{"compound": "ZrGe2O6", "space_group": "P42/mnm", "method": "r2SCAN", "total magnetic moment [μB per formula unit]": 0.00}
{"compound": "tetragonal Ba1 Ge1 Mn1", "space_group": "No. 129", "method": "r2SCAN+rVV10", "net magnetic moment per f.u. [μ_B]": 0.00}
{"compound": "B2 CoFe", "method": "PBEsol", "total spin moment [μB per formula unit]": 4.47}
{"compound": "IrMn", "space_group": "P4/mmm", "method": "BLYP+SOC", "net magnetic moment [μB per formula unit]": 0.00}
{"compound": "CsPtCoF5", "space_group": "Imma", "method": "PBE+U", "total magnetic moment [μB per formula unit]": 0.00}
{"compound": "orthorhombic Co2 La1 Pt3", "space_group": "No. 65", "method": "HSE06", "remark": "another spin order may be lower", "net magnetic moment [μB/formula unit]": 4.45}
{"compound": "tetragonal O10 Pt1 Ti4", "space_group": "No. 88", "method": "r2SCAN+U", "net magnetic moment [μB per formula unit]": 0.00}
{"compound": "orthorhombic Pt3 Sr1 Th2", "space_group": "No. 63", "method": "PBE", "total magnetization [μB per formula unit]": 0.00}
{"compound": "monoclinic Hf3 S10 V2", "space_group": "No. 12", "method": "r2SCAN+D3(BJ)", "remark": "another spin order may be lower", "total spin moment [μB per formula unit]": 2.02}
{"compound": "orthorhombic Cr2 Se5 Sn1", "space_group": "No. 36", "method": "r2SCAN+rVV10", "total magnetization [μB per formula unit]": 0.00}
{"compound": "orthorhombic Mn1 Si6 V2", "space_group": "No. 21", "method": "r2SCAN", "total spin moment [μB per formula unit]": 0.97}
{"compound": "monoclinic Ir1 O4 Ti1", "space_group": "No. 13", "method": "r2SCAN", "net moment per formula unit [μB]": 0.00}
{"compound": "BaRh3PbBi", "space_group": "P-6m2", "method": "r2SCAN", "net moment [μB/formula unit]": 0.00}
{"compound": "trigonal Hf1 O6 Pt2", "space_group": "No. 162", "method": "r2SCAN", "net moment [μB/formula unit]": 0.00}
{"compound": "trigonal H3 Li1 Ni2", "space_group": "No. 151", "method": "r2SCAN", "net magnetic moment per f.u. [μ_B]": 0.00}
{"compound": "tetragonal Ba1 Pt2 Zn9", "space_group": "No. 141", "method": "r2SCAN", "magnetic moment per formula unit [μB]": 0.00}
{"compound": "La2CoSnO6", "space_group": "P4/mmm", "method": "PBEsol", "remark": "doubtful; another spin order may be lower", "total magnetic moment per formula unit [μB]": 0.57}
{"compound": "rhombohedral Bi1 Eu3 O6", "space_group": "No. 146", "method": "r2SCAN+rVV10", "net moment [μB/formula unit]": 0.00}
{"compound": "KTlTcBr6", "space_group": "P-31c", "method": "r2SCAN+rVV10", "magnetic moment [μB/formula unit]": 0.00}
{"compound": "NbPt3", "space_group": "Pmmn", "method": "r2SCAN", "total spin moment per formula unit [μB]": 0.00}
{"compound": "monoclinic F1 N1 Ta1", "space_group": "No. 14", "method": "r2SCAN", "magnetic moment [μB/formula unit]": 0.00}
{"compound": "orthorhombic C1 Ru2 Si1 Y1", "space_group": "No. 63", "method": "PBEsol", "magnetic moment [μB per formula unit]": 0.00}
{"compound": "orthorhombic N3 Re1 Sc1", "space_group": "No. 63", "method": "r2SCAN", "net moment per formula unit [μB]": 0.00}
{"compound": "WCo3", "space_group": "Pm-3n", "method": "LDA", "remark": "another spin order may be lower", "total magnetic moment [μB per formula unit]": 2.53}